crystal	symmetry	system	method	lowest direct QP gap from one-shot GW starting from HSE06 [eV]	excess of the smallest direct quasiparticle bandgap over the fundamental one in one-shot GW from HSE06 [eV]
CsGa<sub>3</sub>Te<sub>8</sub>Cl<sub>12</sub>	R32	start: HSE06	G0W0@HSE06	3.28	0.07